Computed values

| Crystal | Space group | Case | Theory | Remark | Result |
|---|---|---|---|---|---|
| Ra₂GdBiO₆ | R-3 | - | DFT-r2SCAN | - | volume 16.7 Å³/atom |
| YNb₂Si₂ | I4/mmm | - | DFT-r2SCAN | - | field gradient Vzz (Si) 1.03 ×10²¹ V/m²; field gradient's asymmetry (Si) 0.00 |
| TiIrCo₂ | P4/mmm | at the lattice parameters of TiIrPt₂ | DFT-PBEsol | doubtful | Drude plasma energy (mean over directions) 4.414 eV; Drude plasma energy (in the basal plane) 4.311 eV; Drude plasma energy (along c) 4.614 eV; resistivity times mean free path, ρλ (mean over directions) 8.415 10⁻¹⁶ Ω m²; resistivity times mean free path, ρλ (in the basal plane) 8.747 10⁻¹⁶ Ω m²; resistivity times mean free path, ρλ (along c) 7.823 10⁻¹⁶ Ω m² |
| YPd6Sb | P4/mmm | - | PET-MAD-S 1.6 (machine-learned potential) | - | bulk modulus 126 GPa |
| CsRb₃Zn₂H₈ | P-3m1 | - | DFT-r2SCAN | - | volume 21.5 Å³/atom |
| KGaH₂ | Pnma | - | DFT-r2SCAN | - | nearest neighbours (Ga–H) 1.64 Å; nearest neighbours (K–H) 2.81 Å |
| Zn₂Cr₃O₈ | P6₃mc | - | r2SCAN+U | - | vibrational free energy (50 K) 72 meV/atom; vibrational free energy (100 K) 71 meV/atom; vibrational free energy (200 K) 64 meV/atom; vibrational free energy (298 K) 50 meV/atom; vibrational free energy (600 K) -26 meV/atom; vibrational free energy (1000 K) -183 meV/atom |
| In₄As₃P | Pmm2 | hole carriers | HSE06 + SOC | - | Seebeck coefficient at 900 K (doping 1e+18 per cm³) 286 μV/K; Seebeck coefficient at 900 K (doping 1e+19 per cm³) 428 μV/K; Seebeck coefficient at 900 K (doping 1e+20 per cm³) 247 μV/K; Seebeck coefficient at 900 K (doping 1e+21 per cm³) 102 μV/K |